Calculated properties

- Sn₂Ir₂Sr (P4/nmm, tetragonal): r²SCAN formation energy relative to the convex hull 0.0 meV atom⁻¹, cohesive energy of the solid 5.04 eV atom⁻¹, electronic density of states at the Fermi level N(E_F) 0.47 per eV per atom, γ_bare 5.50 mJ/(mol K²), mass per unit volume 10.6 g/cm³, formation energy with SOC -0.504 eV atom⁻¹
- InAg₅ (R32, rhombohedral): r²SCAN formation energy relative to the convex hull 0.0 meV atom⁻¹, cohesive energy of the solid 2.83 eV atom⁻¹, electronic density of states at the Fermi level N(E_F) 0.24 per eV per atom, γ_bare 3.36 mJ/(mol K²), mass per unit volume 10.09 g/cm³
- MnCu₂K₃Cl₉ (P-3m1, trigonal): r²SCAN+U formation energy relative to the convex hull 43 meV atom⁻¹, electronic density of states at the Fermi level N(E_F) 0.15 per eV per atom, γ_bare 5.2 mJ/(mol K²), mass per unit volume 2.96 g/cm³
- VSn (P6/mmm): r²SCAN formation energy relative to the convex hull 7 meV atom⁻¹, cohesive energy of the solid 4.09 eV atom⁻¹, electronic density of states at the Fermi level N(E_F) 0.40 per eV per atom, γ_bare 1.88 mJ/(mol K²), mass per unit volume 6.88 g/cm³, formation energy with SOC -0.120 eV atom⁻¹
- GaZn₄Cu₅ (P4/mmm, tetragonal): r²SCAN formation energy relative to the convex hull 27 meV atom⁻¹, cohesive energy of the solid 2.91 eV atom⁻¹, electronic density of states at the Fermi level N(E_F) 0.22 per eV per atom, γ_bare 5.1 mJ/(mol K²), mass per unit volume 8.57 g/cm³
- L12 Rh₃Ti: r²SCAN formation energy relative to the convex hull 0.0 meV atom⁻¹, cohesive energy of the solid 5.92 eV atom⁻¹, electronic density of states at the Fermi level N(E_F) 0.83 per eV per atom, γ_bare 7.76 mJ/(mol K²), mass per unit volume 10.62 g/cm³ [measured: Sommerfeld coefficient 11.4 mJ/(mol K²) (low-temperature specific heat), density 10.51 g/cm³]
- Mg3Ag6Ga (P21/m): r²SCAN formation energy relative to the convex hull 17 meV atom⁻¹, cohesive energy of the solid 2.65 eV atom⁻¹, electronic density of states at the Fermi level N(E_F) 0.26 per eV per atom, γ_bare 6.2 mJ/(mol K²), mass per unit volume 7.48 g/cm³
- AgMgSc₃ (Cmcm, orthorhombic): r²SCAN formation energy relative to the convex hull 46 meV atom⁻¹, cohesive energy of the solid 3.42 eV atom⁻¹, electronic density of states at the Fermi level N(E_F) 0.72 per eV per atom, γ_bare 8.50 mJ/(mol K²), mass per unit volume 4.01 g/cm³